Calculated properties

We ran r2SCAN on SrMg2F6 [P-31m] and found that its unit cell volume (9 atoms) is 122.6 Å³.
When Na3OCl [Pm-3m] is calculated with r2SCAN, the unit cell volume is 89.10 Å³ and the number of formula units Z is 1.
We ran HSE06 on the potassium actinium bismuth telluride K2AcBiTe4 [P2/m, monoclinic] and found that its volume of the conventional unit cell is 316.1 Å³ and its number of formula units Z is 1.
We ran r2SCAN on the Ir-Pt compound IrPt [P4/nmm, tetragonal] and found that its cell volume V is 59.34 Å³ and its number of formula units Z is 2.